First-principles data

formula  symmetry  case  experimental value  method  E_vac − E_F [eV]
cubic double perovskite Sr2FeMoO6 (1 0 0) surface  -  top layer FeMoO4, then Sr2O2  -  r²SCAN  4.02
C15 ScIr2  Fd-3m  (111) surface, ending in half a plane of Sc over Ir  -  r²SCAN  3.96
Rh2HfSi (1 3 0) surface  Cmcm  -  -  r²SCAN  4.29
Sc4TiSb5  -  (001)-oriented slab, about 14 Å thick ({100} on the underlying cubic axes), with Y for the outermost Sc  -  WC  3.87
V7S8  P-1  (-221) surface, ending in V7S8 over V7S8  -  r²SCAN  4.68
Sr3Cu4Zn4 (5 1 0) surface  Immm  -  -  r²SCAN  3.13
BaMg4Zn (1 0 1) surface  Pmma  top layer a half layer of Mg, then Ba  -  r²SCAN  2.87
paramontroseite VO2  Pnma  (001) surface, ending in O over O and V  VO2 (P21/c): work function = 4.81 eV  r²SCAN  5.73
LaYSeS (11-20) surface  R3m  4.0 Å film  -  r2SCAN+SOC  2.57
CrSi2-type NbGe2 (0001) surface  -  6.8 Å film  -  HSE12  4.35
Mg3TaRh4 (0 1 0) surface  Pmmm  top layer Mg2Rh2, then MgTaRh2  -  r²SCAN  4.04
Zr6C3N2 (1 1 0) surface  C2/m  4.7 Å film  -  SG4  2.81
Pt3Te2  R32  (10-10) surface, 7.8 Å film  -  r2SCAN+SOC  4.71
NiAs-type MnSb (10-10) surface  -  -  -  r²SCAN  4.64
ScNi4P2 (2 0 1) surface  P42/mnm  no spin  -  r²SCAN  4.44
Rb6Cu3MnTa2Se4S8  Fddd  (001) surface  -  r²SCAN  3.68